formula  space group  method  net moment per formula unit [μB]
FeCo2Ni  P4/mmm  vdW-DF-cx  6.26
Co3Ni2Pd intermetallic  C2/m  r2SCAN meta-GGA  7.43
cesium rubidium neptunium chloride CsRb2NpCl8  P2/m  r²SCAN+rVV10  3.42
MgIn2SiP4  Pc  r²SCAN+rVV10  0.00